Simulation summary

- cubic CsCuTeS3 (P213, no. 198): r2SCAN+rVV10 total spin moment 0.00 μB per formula unit
- trigonal FePtNi (P3m1, no. 156): DFT (LDA) (remark: another spin order may be lower) total spin moment 3.62 μB per formula unit